{"compound": "trigonal AuMgLaP2", "space_group": "P3m1, No. 156", "method": "r²SCAN", "298 K rms displacement ⟨u_c²⟩^(1/2) of lanthanum atoms [Å]": 0.084, "root mean square atomic displacement (La, ⊥ c, 298 K) [Å]": 0.077, "298 K rms displacement ⟨u_c²⟩^(1/2) of magnesium atoms [Å]": 0.089, "root mean square atomic displacement (Mg, ⊥ c, 298 K) [Å]": 0.102, "298 K rms displacement ⟨u_c²⟩^(1/2) of gold atoms [Å]": 0.140, "root mean square atomic displacement (Au, ⊥ c, 298 K) [Å]": 0.117}
{"compound": "orthorhombic AgYBaTe2S", "space_group": "Cmcm, No. 63", "method": "r²SCAN+rVV10", "Ag a-axis RMS displacement at 298 K [Å]": 0.134, "rms displacement of Ag along the b axis at 298 K [Å]": 0.125, "298 K rms displacement ⟨u_c²⟩^(1/2) of silver atoms [Å]": 0.120, "Ba a-axis RMS displacement at 298 K [Å]": 0.101, "rms displacement of Ba along the b axis at 298 K [Å]": 0.109, "298 K rms displacement ⟨u_c²⟩^(1/2) of barium atoms [Å]": 0.104}
{"compound": "triclinic Co2GeO3", "space_group": "P-1, No. 2", "method": "r²SCAN+U", "O a-axis RMS displacement at 298 K [Å]": 0.090, "rms displacement of O along the b axis at 298 K [Å]": 0.101, "298 K rms displacement ⟨u_c²⟩^(1/2) of oxygen atoms [Å]": 0.088}
{"compound": "RhHg2", "space_group": "P4/mmm", "method": "r²SCAN", "298 K rms displacement ⟨u_c²⟩^(1/2) of rhodium atoms [Å]": 0.080, "root mean square atomic displacement (Rh, ⊥ c, 298 K) [Å]": 0.079, "298 K rms displacement ⟨u_c²⟩^(1/2) of mercury atoms [Å]": 0.084, "root mean square atomic displacement (Hg, ⊥ c, 298 K) [Å]": 0.116}
{"compound": "hexagonal GaSr6N5", "space_group": "P63/mcm, No. 193", "method": "r²SCAN", "298 K rms displacement ⟨u_c²⟩^(1/2) of strontium atoms [Å]": 0.095, "root mean square atomic displacement (Sr, ⊥ c, 298 K) [Å]": 0.095, "298 K rms displacement ⟨u_c²⟩^(1/2) of gallium atoms [Å]": 0.088, "root mean square atomic displacement (Ga, ⊥ c, 298 K) [Å]": 0.074, "298 K rms displacement ⟨u_c²⟩^(1/2) of nitrogen atoms [Å]": 0.116, "root mean square atomic displacement (N, ⊥ c, 298 K) [Å]": 0.097}
{"compound": "orthorhombic VAl4O7", "space_group": "Cmcm, No. 63", "method": "r²SCAN+U", "O a-axis RMS displacement at 298 K [Å]": 0.082, "rms displacement of O along the b axis at 298 K [Å]": 0.087, "298 K rms displacement ⟨u_c²⟩^(1/2) of oxygen atoms [Å]": 0.078}
{"compound": "orthorhombic TiMgN2", "space_group": "Pnma, No. 62", "method": "r²SCAN", "N a-axis RMS displacement at 298 K [Å]": 0.069, "rms displacement of N along the b axis at 298 K [Å]": 0.063, "298 K rms displacement ⟨u_c²⟩^(1/2) of nitrogen atoms [Å]": 0.068}
{"compound": "tetragonal AgLi2SbS4", "space_group": "I-4, No. 82", "method": "r²SCAN", "298 K rms displacement ⟨u_c²⟩^(1/2) of lithium atoms [Å]": 0.165, "root mean square atomic displacement (Li, ⊥ c, 298 K) [Å]": 0.161, "298 K rms displacement ⟨u_c²⟩^(1/2) of silver atoms [Å]": 0.166, "root mean square atomic displacement (Ag, ⊥ c, 298 K) [Å]": 0.182, "298 K rms displacement ⟨u_c²⟩^(1/2) of antimony atoms [Å]": 0.109, "root mean square atomic displacement (Sb, ⊥ c, 298 K) [Å]": 0.113}